Calculated properties

| Compound | Functional | Minimum distance across the interface d_min [angstrom] | Interfacial dipole [eV] |
|---|---|---|---|
| Fm-3m Au(100) on Pm-3m BaZrO3(100) | r2SCAN+rVV10 | 2.55 | 1.50 |